- trigonal BiC₂Ta in P3m1, trigonal: GGA-PBE volume of the unit cell (8 atoms) 146.0 Å³, volume per atom 18.25 Å³
- rhombohedral AgAl in R3̄m, rhombohedral: GGA-PBEsol unit cell volume (hexagonal axes) 195.5 Å³, number of atoms in the cell 12